First-principles data

kermesite (OS₂Sb₂), conduction-band electrons; HSE06+SOC; Seebeck coefficient at 300 K (doping 1e+18 per cm³): -528 μV/K; Seebeck coefficient at 300 K (doping 1e+19 per cm³): -330 μV/K; Seebeck coefficient at 300 K (doping 1e+20 per cm³): -141 μV/K; Seebeck coefficient at 300 K (doping 1e+21 per cm³): -12 μV/K
O₇S₂Sr in P-1, No. 2, hole carriers; HSE06+SOC (remark: The holes are so heavy that they may hop rather than move in bands, which the calculation assumes); Seebeck coefficient at 300 K (doping 1e+18 per cm³): 788 μV/K; Seebeck coefficient at 300 K (doping 1e+19 per cm³): 590 μV/K; Seebeck coefficient at 300 K (doping 1e+20 per cm³): 391 μV/K; Seebeck coefficient at 300 K (doping 1e+21 per cm³): 191 μV/K
Ag₂Ba₂PSb in P-6m2, No. 187, hole carriers; r²SCAN+SOC (remark: The undoped crystal's own electrons and holes change the coefficient by 10 μV/K or more up to 10¹⁸ per cm³ at 300 K, up to 10¹⁹ at 600 K and up to 10²⁰ at 900 K, and the second set's often at heavier doping and lower temperature too. Those values hang on the gap, and on giving electrons and holes the same relaxation time. r2SCAN usually makes a gap too narrow. HSE06 gives these bands a gap of 0.38 eV); Seebeck coefficient at 300 K (doping 1e+18 per cm³): 170 μV/K; Seebeck coefficient at 300 K (doping 1e+19 per cm³): 118 μV/K; Seebeck coefficient at 300 K (doping 1e+20 per cm³): 57 μV/K
larnite (Ca₂O₄Si), hole carriers; HSE06+SOC (remark: The holes are so heavy that they may hop rather than move in bands, which the calculation assumes); Seebeck coefficient at 300 K (doping 1e+18 per cm³): 771 μV/K; Seebeck coefficient at 300 K (doping 1e+19 per cm³): 573 μV/K; Seebeck coefficient at 300 K (doping 1e+20 per cm³): 375 μV/K; Seebeck coefficient at 300 K (doping 1e+21 per cm³): 184 μV/K
Sn4GeTe4Se in R3m, holes; r²SCAN+SOC (remark: The undoped crystal's own electrons and holes change the coefficient by 10 μV/K or more up to 10¹⁸ per cm³ at 300 K, up to 10¹⁹ at 600 K and up to 10²⁰ at 900 K, and the second set's often at heavier doping and lower temperature too. Those values, of which some even have their sign reversed, hang on the gap, and on giving electrons and holes the same relaxation time. r2SCAN usually makes a gap too narrow. HSE06 gives these bands a gap of 0.17 eV); Seebeck coefficient at 300 K (doping 1e+18 per cm³): 125 μV/K; Seebeck coefficient at 300 K (doping 1e+19 per cm³): 129 μV/K; Seebeck coefficient at 300 K (doping 1e+20 per cm³): 74 μV/K
LiTa3O8 in C2/c, holes; r²SCAN+SOC; Seebeck coefficient at 300 K (doping 1e+18 per cm³): 636 μV/K; Seebeck coefficient at 300 K (doping 1e+19 per cm³): 439 μV/K; Seebeck coefficient at 300 K (doping 1e+20 per cm³): 248 μV/K; Seebeck coefficient at 300 K (doping 1e+21 per cm³): 100 μV/K
Cu2CdSiSe3S in Cm, electrons; HSE06+SOC; Seebeck coefficient at 300 K (doping 1e+18 per cm³): -261 μV/K; Seebeck coefficient at 300 K (doping 1e+19 per cm³): -98 μV/K; Seebeck coefficient at 300 K (doping 1e+20 per cm³): -27 μV/K
BaGeOF4 in Pbcm, holes; r²SCAN+SOC; Seebeck coefficient at 300 K (doping 1e+18 per cm³): 712 μV/K; Seebeck coefficient at 300 K (doping 1e+19 per cm³): 514 μV/K; Seebeck coefficient at 300 K (doping 1e+20 per cm³): 315 μV/K; Seebeck coefficient at 300 K (doping 1e+21 per cm³): 112 μV/K
MgTe₂Zn in P3m1, No. 156, conduction-band electrons; HSE06+SOC; Seebeck coefficient at 300 K (doping 1e+18 per cm³): -253 μV/K; Seebeck coefficient at 300 K (doping 1e+19 per cm³): -94 μV/K; Seebeck coefficient at 300 K (doping 1e+20 per cm³): -26 μV/K
K2NiF4-type Ca2GeO4 in I4/mmm, holes; HSE06+SOC; Seebeck coefficient at 300 K (doping 1e+18 per cm³): 624 μV/K; Seebeck coefficient at 300 K (doping 1e+19 per cm³): 426 μV/K; Seebeck coefficient at 300 K (doping 1e+20 per cm³): 233 μV/K; Seebeck coefficient at 300 K (doping 1e+21 per cm³): 82 μV/K
CdIn₄Sb₄Se in R3m, No. 160, hole carriers; r²SCAN+SOC (remark: The undoped crystal's own electrons and holes change the coefficient by 10 μV/K or more up to 10¹⁸ per cm³ at 300 K, up to 10¹⁹ at 600 K and up to 10²⁰ at 900 K, and the second set's often at heavier doping and lower temperature too. Those values, of which some even have their sign reversed, hang on the gap, and on giving electrons and holes the same relaxation time. r2SCAN can close a real gap. HSE06 gives these bands a gap of 0.09 eV); Seebeck coefficient at 300 K (doping 1e+18 per cm³): 55 μV/K; Seebeck coefficient at 300 K (doping 1e+19 per cm³): 93 μV/K; Seebeck coefficient at 300 K (doping 1e+20 per cm³): 41 μV/K
Bi₇F₁₁O₅ in C2, No. 5, hole carriers; r²SCAN+SOC (remark: The holes are so heavy that they may hop rather than move in bands, which the calculation assumes); Seebeck coefficient at 300 K (doping 1e+18 per cm³): 763 μV/K; Seebeck coefficient at 300 K (doping 1e+19 per cm³): 565 μV/K; Seebeck coefficient at 300 K (doping 1e+20 per cm³): 366 μV/K; Seebeck coefficient at 300 K (doping 1e+21 per cm³): 159 μV/K
antiperovskite CInY₃, conduction-band electrons; HSE06+SOC; Seebeck coefficient at 300 K (doping 1e+18 per cm³): -37 μV/K; Seebeck coefficient at 300 K (doping 1e+19 per cm³): -39 μV/K; Seebeck coefficient at 300 K (doping 1e+20 per cm³): -46 μV/K; Seebeck coefficient at 300 K (doping 1e+21 per cm³): -30 μV/K
Ga₃Nb in I4/mmm, No. 139, conduction-band electrons; r²SCAN+SOC (remark: The undoped crystal's own electrons and holes change the coefficient by 10 μV/K or more up to 10²¹ per cm³ at 300 K, up to 10²¹ at 600 K and up to 10²¹ at 900 K, and the second set's often at heavier doping and lower temperature too. Those values, of which some even have their sign reversed, hang on the overlap, and on giving electrons and holes the same relaxation time. HSE06 gives these bands no gap); Seebeck coefficient at 300 K (doping 1e+18 per cm³): -4 μV/K; Seebeck coefficient at 300 K (doping 1e+19 per cm³): -4 μV/K; Seebeck coefficient at 300 K (doping 1e+20 per cm³): -5 μV/K; Seebeck coefficient at 300 K (doping 1e+21 per cm³): -2 μV/K
Sr7Zr(BO3)6 in R-3, holes; r²SCAN+SOC (remark: The holes are so heavy that they may hop rather than move in bands, which the calculation assumes); Seebeck coefficient at 300 K (doping 1e+18 per cm³): 763 μV/K; Seebeck coefficient at 300 K (doping 1e+19 per cm³): 564 μV/K; Seebeck coefficient at 300 K (doping 1e+20 per cm³): 365 μV/K; Seebeck coefficient at 300 K (doping 1e+21 per cm³): 162 μV/K
Ba₂Bi₂O₇ in Imma, No. 74, conduction-band electrons; HSE06+SOC; Seebeck coefficient at 300 K (doping 1e+18 per cm³): -352 μV/K; Seebeck coefficient at 300 K (doping 1e+19 per cm³): -168 μV/K; Seebeck coefficient at 300 K (doping 1e+20 per cm³): -48 μV/K